DFT results

* MgZn2-type KAu2: r2SCAN rigidity modulus 24 GPa, tensile modulus 64 GPa
* Ga2Al2PSb3 in P-4m2, no. 115, neutral Sb vacancy (V_Sb) (next to 2 Al and 2 Ga), 32-atom supercell: PBEsol calculated E_gap (HOMO-LUMO) 0.000 eV